| Compound | Symmetry | Method | Remark | Result |
|---|---|---|---|---|
| CdAlBiTe | R3m | r2SCAN+SOC | The undoped crystal's own electrons and holes change the coefficient by 10 μV/K or more up to 10¹⁸ per cm³ at 300 K, up to 10¹⁹ at 600 K and up to 10¹⁹ at 900 K, and the second set's often at heavier doping and lower temperature too. Those values, of which some even have their sign reversed, hang on the gap, and on giving electrons and holes the same relaxation time. r2SCAN can close a real gap. HSE06 gives these bands a gap of 0.08 eV | undoped thermopower S at 600 K with relaxation time inversely proportional to the DOS -54 μV/K; undoped thermopower S at 900 K with relaxation time inversely proportional to the DOS -36 μV/K |
| TmCuGe | P63/mmc | r2SCAN+SOC | The undoped crystal's own electrons and holes change the coefficient by 10 μV/K or more up to 10²¹ per cm³ at 300 K, up to 10²¹ at 600 K and up to 10²¹ at 900 K, and the second set's often at heavier doping and lower temperature too. Those values, of which some even have their sign reversed, hang on the overlap, and on giving electrons and holes the same relaxation time. r2SCAN can close a real gap. In the DFT code and without spin-orbit coupling, HSE06 gives these bands no gap | undoped thermopower S at 300 K with relaxation time inversely proportional to the DOS 25 μV/K; undoped thermopower S at 600 K with relaxation time inversely proportional to the DOS 34 μV/K; undoped thermopower S at 900 K with relaxation time inversely proportional to the DOS 37 μV/K |
| ordered Ba1.5Sr0.5Si | Pmc21 | HSE06+SOC | - | undoped thermopower S at 300 K with relaxation time inversely proportional to the DOS -497 μV/K; undoped thermopower S at 600 K with relaxation time inversely proportional to the DOS -344 μV/K; undoped thermopower S at 900 K with relaxation time inversely proportional to the DOS -284 μV/K |
| Cu2HgSiSe2S2 | C2 | r2SCAN+SOC | The undoped crystal's own electrons and holes change the coefficient by 10 μV/K or more up to 10¹⁸ per cm³ at 600 K and up to 10¹⁹ at 900 K, and the second set's often at heavier doping and lower temperature too. Those values, of which some even have their sign reversed, hang on the gap, and on giving electrons and holes the same relaxation time. r2SCAN usually makes a gap too narrow. HSE06 gives these bands a gap of 1.19 eV | undoped thermopower S at 300 K with relaxation time inversely proportional to the DOS -726 μV/K; undoped thermopower S at 600 K with relaxation time inversely proportional to the DOS -346 μV/K; undoped thermopower S at 900 K with relaxation time inversely proportional to the DOS -216 μV/K |
| InGaAlSb3 | Imm2 | HSE06+SOC | - | undoped thermopower S at 600 K with relaxation time inversely proportional to the DOS -602 μV/K; undoped thermopower S at 900 K with relaxation time inversely proportional to the DOS -397 μV/K |
| GeP3 | R-3m | HSE06+SOC | - | undoped thermopower S at 300 K with relaxation time inversely proportional to the DOS 5 μV/K; undoped thermopower S at 600 K with relaxation time inversely proportional to the DOS 9 μV/K; undoped thermopower S at 900 K with relaxation time inversely proportional to the DOS 12 μV/K |
| La2AuAs2O | C2/m | HSE06+SOC | - | undoped thermopower S at 300 K with relaxation time inversely proportional to the DOS -9 μV/K; undoped thermopower S at 600 K with relaxation time inversely proportional to the DOS 88 μV/K; undoped thermopower S at 900 K with relaxation time inversely proportional to the DOS 112 μV/K |
| ordered In2Se0.5S2.5 | Pmmn | HSE06+SOC | - | undoped thermopower S at 900 K with relaxation time inversely proportional to the DOS -683 μV/K |
| rhombohedral CsGeBr3 | R3m | HSE06+SOC | - | undoped thermopower S at 900 K with relaxation time inversely proportional to the DOS 724 μV/K |
| chalcopyrite AgGaSe2 | I-42d | r2SCAN+SOC | The undoped crystal's own electrons and holes change the coefficient by 10 μV/K or more up to 10¹⁸ per cm³ at 900 K, and the second set's often at heavier doping and lower temperature too. Those values hang on the gap, and on giving electrons and holes the same relaxation time. r2SCAN usually makes a gap too narrow. HSE06 gives these bands a gap of 1.37 eV | undoped thermopower S at 600 K with relaxation time inversely proportional to the DOS -667 μV/K; undoped thermopower S at 900 K with relaxation time inversely proportional to the DOS -430 μV/K |
| MgAgAs-type TmAuSn | - | r2SCAN+SOC | The undoped crystal's own electrons and holes change the coefficient by 10 μV/K or more up to 10²⁰ per cm³ at 300 K, up to 10²⁰ at 600 K and up to 10²⁰ at 900 K, and the second set's often at heavier doping and lower temperature too. Those values, of which some even have their sign reversed, hang on the overlap, and on giving electrons and holes the same relaxation time. r2SCAN can close a real gap. In the DFT code and without spin-orbit coupling, HSE06 gives these bands a gap of 0.19 eV | undoped thermopower S at 300 K with relaxation time inversely proportional to the DOS 40 μV/K; undoped thermopower S at 600 K with relaxation time inversely proportional to the DOS 30 μV/K; undoped thermopower S at 900 K with relaxation time inversely proportional to the DOS 21 μV/K |
| α-Mg3Bi2 | - | HSE06+SOC | - | undoped thermopower S at 300 K with relaxation time inversely proportional to the DOS -33 μV/K; undoped thermopower S at 600 K with relaxation time inversely proportional to the DOS -48 μV/K; undoped thermopower S at 900 K with relaxation time inversely proportional to the DOS -48 μV/K |
| Ga4AlSb5 | R3m | HSE06+SOC | - | undoped thermopower S at 600 K with relaxation time inversely proportional to the DOS -618 μV/K; undoped thermopower S at 900 K with relaxation time inversely proportional to the DOS -394 μV/K |
| Pb2Se5 | P1 | HSE06+SOC | - | undoped thermopower S at 300 K with relaxation time inversely proportional to the DOS -40 μV/K; undoped thermopower S at 600 K with relaxation time inversely proportional to the DOS -31 μV/K; undoped thermopower S at 900 K with relaxation time inversely proportional to the DOS -108 μV/K |
| LaInS3 | Pnma | HSE06+SOC | - | undoped thermopower S at 900 K with relaxation time inversely proportional to the DOS -861 μV/K |
| CaIn2P2 | R-3m | HSE06+SOC | - | undoped thermopower S at 600 K with relaxation time inversely proportional to the DOS 424 μV/K; undoped thermopower S at 900 K with relaxation time inversely proportional to the DOS 386 μV/K |
| Cu2ZnTiS4 | I-42m | r2SCAN+SOC | The undoped crystal's own electrons and holes change the coefficient by 10 μV/K or more up to 10¹⁸ per cm³ at 600 K and up to 10¹⁹ at 900 K, and the second set's often at heavier doping and lower temperature too. Those values, of which some even have their sign reversed, hang on the gap, and on giving electrons and holes the same relaxation time. r2SCAN usually makes a gap too narrow. HSE06 gives these bands a gap of 1.64 eV | undoped thermopower S at 600 K with relaxation time inversely proportional to the DOS -574 μV/K; undoped thermopower S at 900 K with relaxation time inversely proportional to the DOS -389 μV/K |
| BaPtF | R-3m | HSE06+SOC | - | undoped thermopower S at 600 K with relaxation time inversely proportional to the DOS -600 μV/K; undoped thermopower S at 900 K with relaxation time inversely proportional to the DOS -396 μV/K |
| Cu2MgSnTe4 | I-42m | r2SCAN+SOC | The undoped crystal's own electrons and holes change the coefficient by 10 μV/K or more up to 10¹⁹ per cm³ at 600 K and up to 10²⁰ at 900 K, and the second set's often at heavier doping and lower temperature too. Those values, of which some even have their sign reversed, hang on the gap, and on giving electrons and holes the same relaxation time. r2SCAN usually makes a gap too narrow. HSE06 gives these bands a gap of 0.75 eV | undoped thermopower S at 300 K with relaxation time inversely proportional to the DOS -344 μV/K; undoped thermopower S at 600 K with relaxation time inversely proportional to the DOS -150 μV/K; undoped thermopower S at 900 K with relaxation time inversely proportional to the DOS -77 μV/K |
| ZrSn2Se4 | Pbam | HSE06+SOC | - | undoped thermopower S at 600 K with relaxation time inversely proportional to the DOS 468 μV/K; undoped thermopower S at 900 K with relaxation time inversely proportional to the DOS 225 μV/K |
| TiNiGe | Pnma | HSE06+SOC | - | undoped thermopower S at 300 K with relaxation time inversely proportional to the DOS -39 μV/K; undoped thermopower S at 600 K with relaxation time inversely proportional to the DOS -38 μV/K; undoped thermopower S at 900 K with relaxation time inversely proportional to the DOS -33 μV/K |
| Ag2CdSiTe3S | Cm | r2SCAN+SOC | The undoped crystal's own electrons and holes change the coefficient by 10 μV/K or more up to 10¹⁹ per cm³ at 900 K, and the second set's often at heavier doping and lower temperature too. Those values hang on the gap, and on giving electrons and holes the same relaxation time. r2SCAN usually makes a gap too narrow. HSE06 gives these bands a gap of 1.13 eV | undoped thermopower S at 600 K with relaxation time inversely proportional to the DOS -580 μV/K; undoped thermopower S at 900 K with relaxation time inversely proportional to the DOS -382 μV/K |
| ordered In0.5Al0.5Te | I4/mcm | r2SCAN+SOC | The undoped crystal's own electrons and holes change the coefficient by 10 μV/K or more up to 10¹⁹ per cm³ at 300 K, up to 10¹⁹ at 600 K and up to 10²⁰ at 900 K, and the second set's often at heavier doping and lower temperature too. Those values hang on the gap, and on giving electrons and holes the same relaxation time. r2SCAN usually makes a gap too narrow. HSE06 gives these bands a gap of 0.18 eV | undoped thermopower S at 300 K with relaxation time inversely proportional to the DOS -25 μV/K; undoped thermopower S at 600 K with relaxation time inversely proportional to the DOS -29 μV/K; undoped thermopower S at 900 K with relaxation time inversely proportional to the DOS -35 μV/K |
| ZnIn2TeSe3 | P1 | HSE06+SOC | - | undoped thermopower S at 900 K with relaxation time inversely proportional to the DOS -848 μV/K |